compound  symmetry  case  method  result
orthorhombic ScSi2  Cmmm  (170) facet  r2SCAN meta-GGA  surface energy σ 0.9 J/m²
BaZr0.5Sn0.5O3/Sr0.5Pb0.5Zr0.75Hf0.25O3 on Sr0.5Pb0.5Zr0.75Hf0.25O3(001)  -  -  a dielectric-dependent hybrid with spin–orbit coupling  valence-band edge of the first layer above that of the second layer -1.266 eV; calculated E_g(first layer) 6.646 eV; calculated E_g(second layer) 4.338 eV
PrMgSi2  I41/amd  -  r2SCAN meta-GGA  ε′(633 nm) 4.2; imaginary part of the dielectric constant at a wavelength of 633 nm 22
triclinic Cu5Pt4Co  P-1  -  r2SCAN with spin–orbit coupling  spin-only saturation magnetization μ₀M_s 0.25 T
hexagonal RhNiP  P-62m  -  r2SCAN meta-GGA  ⟨V_Bader⟩(Ni) 9.5 Å3; ⟨V_Bader⟩(Rh) 13.8 Å3; ⟨V_Bader⟩(P) 12.1 Å3
tetragonal Zn2ZrSc3  P4/mmm  -  r2SCAN meta-GGA  net spin moment 0.0 μB/atom
tetragonal CuPtW  P4/nmm  under biaxial strain of -1% in the (110) plane  r2SCAN meta-GGA  lattice strain perpendicular to the (110) planes 1.214 %
tetragonal Pd14MnCr  P4/mmm  -  r2SCAN meta-GGA  worst-axis resistivity scaling figure of merit ρ_0 × λ 10.0 ×10⁻¹⁶ Ω m²; transport spin polarization -3 %